First-principles data

PBEsol predicts that TaNbCSn (P-3m1) (on the lattice of VNbCSn) has a basal-plane ρe-ph at 300 K of 10.03 uOhm cm, a 300 K lattice-scattering resistivity along c of 21.91 uOhm cm, an electron-phonon coupling constant λ of 0.372 and a 300 K electron mean free path of 9.372 nm. PBEsol gives the zirconium vanadium silicide Zr2VSi2 (P4/mbm, no. 127) (on the lattice of Nb2VSi2) a basal-plane ρe-ph at 300 K of 12.97 uOhm cm, a 300 K lattice-scattering resistivity along c of 13.64 uOhm cm, an electron-phonon coupling constant λ of 0.150 and a 300 K electron mean free path of 13.12 nm.